Simulation summary

r2SCAN meta-GGA predicts that BiPd5Sb [P4/mmm] has an interband ε2 (0.5 eV) of 45, an interband ε2 (0.75 eV) of 32, an interband ε2 (1 eV) of 26, an interband ε2 (1.25 eV) of 25, an interband ε2 (1.5 eV) of 27 and an interband ε2 (2 eV) of 17.